Simulation summary

tetragonal MgAg2GeO4 (I-4, #82) by r2SCAN + spin-orbit coupling (remark: The undoped crystal's own electrons and holes change the coefficient by 10 μV/K or more up to 10¹⁸ per cm³ at 600 K and up to 10²⁰ at 900 K, and the second set's often at heavier doping and lower temperature too. Those values, of which some even have their sign reversed, hang on the gap, and on giving electrons and holes the same relaxation time. r2SCAN usually makes a gap too narrow. HSE06 gives these bands a gap of 1.93 eV) => intrinsic Seebeck coefficient along the a axis at 600 K -487 μV/K, intrinsic Seebeck coefficient along the a axis at 900 K -344 μV/K, intrinsic Seebeck coefficient along the c axis at 600 K -626 μV/K, intrinsic Seebeck coefficient along the c axis at 900 K -418 μV/K